DFT results

## Li2Pd3B (P4332)
r²SCAN results
formation energy from the elements: -0.45 eV atom⁻¹

## Mg<sub>2</sub>ZnHgTe<sub>4</sub> (Amm2)
PBEsol results
formation energy from the elements: -0.53 eV atom⁻¹

## hexagonal InGaO<sub>3</sub> (P6<sub>3</sub>/mmc)
r²SCAN results
formation energy from the elements: -1.97 eV atom⁻¹

## Rb<sub>2</sub>Li<sub>2</sub>TiS<sub>4</sub> (P4<sub>2</sub>/mcm)
r2SCAN+rVV10 results
formation energy from the elements: -1.59 eV atom⁻¹

## Cu<sub>5</sub>Te<sub>2</sub>S<sub>2</sub> (C2/m)
r²SCAN results
formation energy from the elements: -0.15 eV atom⁻¹

## Ca<sub>3</sub>CuAl<sub>3</sub>Ge<sub>2</sub> (P-62m)
r²SCAN results
formation energy from the elements: -0.53 eV atom⁻¹

## Hf<sub>4</sub>IrCu (P4/mmm)
r²SCAN results
formation energy from the elements: -0.42 eV atom⁻¹

## MnNb<sub>2</sub>S<sub>6</sub> (C2/m), isolated sheet, thickness 1 layer
rVV10 results
remark: not the ground state
formation energy from the elements: -0.88 eV atom⁻¹

## Ca<sub>0.5</sub>Tm<sub>0.5</sub>Ni<sub>2</sub>Ge<sub>2</sub> (I4/mmm), random-alloy phase
r²SCAN results
formation energy from the elements: -0.62 eV atom⁻¹

## SiGe (Pnnm)
r²SCAN results
formation energy from the elements: 0.03 eV atom⁻¹

## Zr2ZnN (Cmcm)
HSE06 results
remark: doubtful: it includes the strain energy of another functional's geometry
formation energy from the elements: -1.11 eV atom⁻¹

## NbRh (P2/m)
RPA@r2SCAN results
formation energy from the elements: -0.42 eV atom⁻¹